Computed values

Task: estimate the PET-MAD-S 1.6 (machine-learned potential) result for In4Al3P4Sb3 in R3m, rhombohedral.
Answer: lowest optical phonon at the zone centre (negative if imaginary) 25.69 cm⁻¹, mean lattice thermal conductivity at 300 K 11.89 W/(m K), lattice thermal conductivity across the c axis at 300 K 14.25 W/(m K), lattice thermal conductivity along the c axis at 300 K 7.173 W/(m K) and mean lattice thermal conductivity at 300 K with a single isotope of each element 11.97 W/(m K)

Q: What does DFT-HSE06 give for Cs3Au3P2 in R-3m, rhombohedral (uniaxial strain ∥ [11-20]: +1.5%)?
A: The lowest optical phonon at the zone centre (negative if imaginary) is 26.33 cm⁻¹.

Task: estimate the rev-vdW-DF2 result for SnBiO2Br in I4mm.
Answer: lowest optical phonon at the zone centre (negative if imaginary) 77.59 cm⁻¹, mean lattice thermal conductivity at 300 K 4.571 W/(m K), lattice thermal conductivity across the c axis at 300 K 6.325 W/(m K), lattice thermal conductivity along the c axis at 300 K 1.062 W/(m K) and mean lattice thermal conductivity at 300 K with a single isotope of each element 4.594 W/(m K)

Task: estimate the DFT-PBEsol result for Nb2C in P-3m1 (+2.4% biaxial strain in the (10-10) plane).
Answer: lowest optical phonon at the zone centre (negative if imaginary) 159.4 cm⁻¹

Q: What does DFT-PBEsol give for Y3GaO6 in Cmc21, orthorhombic (at 12 gigapascals)?
A: The lowest optical phonon at the zone centre (negative if imaginary) is 94.08 cm⁻¹.

Q: What does DFT-PBEsol give for Ru2Si3 in I4/mmm?
A: The lowest optical phonon at the zone centre (negative if imaginary) is 115.1 cm⁻¹.

Q: What does DFT-HSE06 give for Pb3Si in Pmma, orthorhombic?
A: The lowest optical phonon at the zone centre (negative if imaginary) is 10.12 cm⁻¹.

Task: estimate the DFT-r2SCAN result for In3AlN3Sb in R3m, rhombohedral.
Answer: lowest optical phonon at the zone centre (negative if imaginary) 24.72 cm⁻¹

Task: estimate the rVV10 result for black P in Cmce (+3% shear strain between [100] and [001]).
Answer: lowest optical phonon at the zone centre (negative if imaginary) 129.4 cm⁻¹

Task: estimate the rVV10 result for SnGeSb2Se5 in R3m, rhombohedral.
Answer: lowest optical phonon at the zone centre (negative if imaginary) 24.08 cm⁻¹

Q: What does PET-MAD-S 1.6 (machine-learned potential) give for LaY2Sn in P4/mmm, tetragonal?
A: The lowest optical phonon at the zone centre (negative if imaginary) is 84.92 cm⁻¹.

Task: estimate the PET-OMAD-S (machine-learned potential) result for GaAl5N4P2 in P3m1, trigonal.
Answer: lowest optical phonon at the zone centre (negative if imaginary) 63.62 cm⁻¹

Task: estimate the MACE-MPA-0+D3(BJ) (machine-learned potential) result for SnGe in P3m1.
Answer: lowest optical phonon at the zone centre (negative if imaginary) 35.46 cm⁻¹

Task: estimate the SevenNet-l3i5 (machine-learned potential) result for In3Al2AsSb4 in R3m, rhombohedral (at 3 gigapascals).
Answer: lowest optical phonon at the zone centre (negative if imaginary) 16.74 cm⁻¹

Task: estimate the DFT-r2SCAN result for BaNiO3 in P63mc, hexagonal (remark: doubtful).
Answer: lowest optical phonon at the zone centre (negative if imaginary) 31.97 cm⁻¹, mean electronic relative permittivity 5.557 and long-wavelength refractive index (mean over directions) 2.357

Q: What does DFT-r2SCAN give for ScAlN2 in I41/amd, tetragonal?
A: The lowest optical phonon at the zone centre (negative if imaginary) is 82.96 cm⁻¹.

Task: estimate the MACE-MPA-0 (machine-learned potential) result for AgCuGa2O4 in P-6m2, hexagonal.
Answer: lowest optical phonon at the zone centre (negative if imaginary) 47.18 cm⁻¹

Q: What does DFT-HSE06 give for BaPt in P63/mmc, hexagonal?
A: The lowest optical phonon at the zone centre (negative if imaginary) is 55.30 cm⁻¹.

Q: What does DFT (LDA) give for Mg2C in Fm-3m (+1.5% biaxial strain in the (110) plane)?
A: The lowest optical phonon at the zone centre (negative if imaginary) is 361.9 cm⁻¹, the mean electronic relative permittivity is 8.613 and the long-wavelength refractive index (mean over directions) is 2.935.

Task: estimate the DFT-PBEsol result for MgCN2 in P63/mmc, hexagonal.
Answer: lowest optical phonon at the zone centre (negative if imaginary) 30.33 cm⁻¹, mean lattice thermal conductivity at 300 K 21.18 W/(m K), lattice thermal conductivity across the c axis at 300 K 21.07 W/(m K), lattice thermal conductivity along the c axis at 300 K 21.42 W/(m K) and mean lattice thermal conductivity at 300 K with a single isotope of each element 21.73 W/(m K)

Q: What does DFT-PBEsol give for Hf3ZrAl2 in P-3m1, trigonal?
A: The lowest optical phonon at the zone centre (negative if imaginary) is 76.33 cm⁻¹, the resistivity from phonons at 300 K (in the basal plane) is 50.36 μΩ cm, the resistivity from phonons at 300 K (along c) is 37.65 μΩ cm, the electron-phonon coupling constant λ is 0.600 and the electrons' mean free path at 300 K is 2.860 nm.

Q: What does DFT-r2SCAN give for Al5N2P3 in R3m (-1.6% uniaxial strain along [11-20])?
A: The lowest optical phonon at the zone centre (negative if imaginary) is 77.75 cm⁻¹.

Q: What does DFT-PBEsol give for CuGaSeTe in Cc, monoclinic?
A: The lowest optical phonon at the zone centre (negative if imaginary) is 59.95 cm⁻¹.

Task: estimate the DFT-r2SCAN result for A15 V3Sn (uniaxial strain ∥ [110]: -0.5%).
Answer: lowest optical phonon at the zone centre (negative if imaginary) 92.75 cm⁻¹